We ran r2SCAN on MoB3 [R-3m, No. 166] and found that its unit cell volume (hexagonal axes) is 219.4 Å³ and its number of formula units Z is 6.